According to PBE+U, Y2FeGe4O12 (P-1, triclinic) has a unit-cell volume (Z = 1) of 264.5 Å³.